{"formula": "triclinic Cu₂FeAsO₆", "sg": "No. 1", "xc": "r2SCAN+U", "centroid of the Cu-projected phonon DOS [cm⁻¹]": 205, "centroid of the Fe-projected phonon DOS [cm⁻¹]": 227, "centroid of the As-projected phonon DOS [cm⁻¹]": 287, "centroid of the O-projected phonon DOS [cm⁻¹]": 447}
{"formula": "rhombohedral Rb₄CeAc₃O₈", "sg": "No. 166", "xc": "HSE06", "computed E_g [eV]": 2.45}